Computed values

platinum digermanide (PtGe<sub>2</sub>) in Pnnm by r2SCAN → flat-surface solar absorptance 50 %, Q<sub>LSP</sub> (−ε′/ε″) at 633 nm 0.00, R(633 nm) 41 %, luminous transmittance in daylight (10 nm film) 28 %, variation of reflectance R with polarisation at 633 nm 11 points, plasma frequency anisotropy ω<sub>p</sub>,mid/ω<sub>p</sub>,max along the principal axes 0.75
LiMgPd in P4/nmm by r2SCAN → flat-surface solar absorptance 25 %, Q<sub>LSP</sub> (−ε′/ε″) at 800 nm 1.07, R(800 nm) 78 %, luminous transmittance in daylight (10 nm film) 41 %, variation of reflectance R with polarisation at 800 nm 14 points, plasma frequency anisotropy ω<sub>p</sub>,mid/ω<sub>p</sub>,max along the principal axes 1
CaPtIn<sub>2</sub> in Cmcm by r2SCAN → flat-surface solar absorptance 41 %, Q<sub>LSP</sub> (−ε′/ε″) at 633 nm 0.17, R(633 nm) 54 %
AcBiBr in Cmcm by r²SCAN+rVV10 → flat-surface solar absorptance 61 %, Q<sub>LSP</sub> (−ε′/ε″) at 633 nm 0.00, R(633 nm) 37 %
Ca2Cu in Pnma by r²SCAN+rVV10 → flat-surface solar absorptance 26 %, Q<sub>LSP</sub> (−ε′/ε″) at 633 nm 1.71, R(633 nm) 75 %, luminous transmittance in daylight (10 nm film) 57 %, variation of reflectance R with polarisation at 633 nm 4 points, mean imaginary relative permittivity ε″ due to interband transitions in the 800–2500 nm range 32.2
CsTh<sub>2</sub>S<sub>6</sub> in Immm by r²SCAN+rVV10 → flat-surface solar absorptance 65 %, Q<sub>LSP</sub> (−ε′/ε″) at 633 nm 0.00, R(633 nm) 28 %, variation of reflectance R with polarisation at 633 nm 29 points
CaYPd<sub>2</sub> in Fm-3m by r2SCAN → flat-surface solar absorptance 36 %, Q<sub>LSP</sub> (−ε′/ε″) at 633 nm 1.16, R(633 nm) 68 %, luminous transmittance in daylight (10 nm film) 50 %
Li<sub>2</sub>In<sub>3</sub> in P4/mbm by r2SCAN → flat-surface solar absorptance 16 %, Q<sub>LSP</sub> (−ε′/ε″) at 300 nm 3.05, R(300 nm) 82 %, luminous transmittance in daylight (10 nm film) 18 %, variation of reflectance R with polarisation at 300 nm 1 points
Pd<sub>6</sub>HgTe<sub>2</sub> in I4mm by r2SCAN → flat-surface solar absorptance 37 %, Q<sub>LSP</sub> (−ε′/ε″) at 800 nm 0.19, R(800 nm) 64 %, luminous transmittance in daylight (10 nm film) 25 %
Ru<sub>3</sub>SnC in Pm-3m by r2SCAN → flat-surface solar absorptance 46 %, Q<sub>LSP</sub> (−ε′/ε″) at 633 nm 0.00, R(633 nm) 61 %, luminous transmittance in daylight (10 nm film) 13 %
LiAl<sub>2</sub> in I4<sub>1</sub>/amd by r2SCAN → flat-surface solar absorptance 22 %, Q<sub>LSP</sub> (−ε′/ε″) at 300 nm 2.57, R(300 nm) 82 %, luminous transmittance in daylight (10 nm film) 10 %
Ti<sub>2</sub>Ni<sub>2</sub>In in P4/mbm by r²SCAN+rVV10 → flat-surface solar absorptance 41 %, Q<sub>LSP</sub> (−ε′/ε″) at 1064 nm 0.00, R(1064 nm) 63 %, luminous transmittance in daylight (10 nm film) 18 %, variation of reflectance R with polarisation at 1064 nm 6 points